Calculated properties

orthorhombic InGaAlSb3 (Imm2, orthorhombic) | r²SCAN+rVV10 and r²SCAN | average electronic dielectric constant 13.20